At the r²SCAN level, WSc2B6 (P6/mmm) shows a unscreened plasma energy of free electrons of 3.76 eV, a least unscreened plasma energy over polarisations of 3.58 eV, a lowest plasmon of 22.10 eV, a sunlight absorbed by an opaque piece of 45 %, a daylight through a 10 nm film of 25 % and a width of hyperbolic range of 0.00 eV.
According to r²SCAN, PdYbH3 (Pm-3m) has a unscreened plasma energy of free electrons of 4.31 eV, a lowest plasmon of 14.70 eV, a sunlight absorbed by an opaque piece of 40 %, a daylight through a 10 nm film of 57 % and a mean interband ε2 from 800 to 2500 nm of 29.
According to r2SCAN+rVV10, NaCl-type CeSb has a unscreened plasma energy of free electrons of 1.18 eV, a lowest plasmon of 9.71 eV, a sunlight absorbed by an opaque piece of 61 %, a daylight through a 10 nm film of 35 % and a mean interband ε2 from 800 to 2500 nm of 8.3.
According to r²SCAN, VCuZn (I4mm) has a unscreened plasma energy of free electrons of 4.47 eV, a lowest plasmon of 14.88 eV, a sunlight absorbed by an opaque piece of 43 %, a daylight through a 10 nm film of 20 % and a mean interband ε2 from 800 to 2500 nm of 27.
At the r²SCAN level, IrZr (P2_1/m) shows a unscreened plasma energy of free electrons of 4.83 eV, a least unscreened plasma energy over polarisations of 3.63 eV, a lowest plasmon of 15.37 eV, a sunlight absorbed by an opaque piece of 43 %, a daylight through a 10 nm film of 23 % and a width of hyperbolic range of 0.00 eV.
According to r²SCAN, PdAl4Si (R-3m) has a unscreened plasma energy of free electrons of 6.01 eV, a least unscreened plasma energy over polarisations of 4.01 eV, a lowest plasmon of 16.28 eV, a sunlight absorbed by an opaque piece of 36 %, a daylight through a 10 nm film of 24 % and a width of hyperbolic range of 0.04 eV.
According to r²SCAN, Zn3Rh4Ta2 (C2/m) has a unscreened plasma energy of free electrons of 3.81 eV, a least unscreened plasma energy over polarisations of 2.79 eV, a lowest plasmon of 14.77 eV, a sunlight absorbed by an opaque piece of 44 %, a daylight through a 10 nm film of 18 % and a width of hyperbolic range of 0.00 eV.
At the r²SCAN level, Mn12Gd (Imm2) shows a unscreened plasma energy of free electrons of 1.20 eV, a least unscreened plasma energy over polarisations of 0.80 eV, a lowest plasmon of 13.14 eV, a sunlight absorbed by an opaque piece of 47 %, a daylight through a 10 nm film of 28 % and a width of hyperbolic range of 0.00 eV.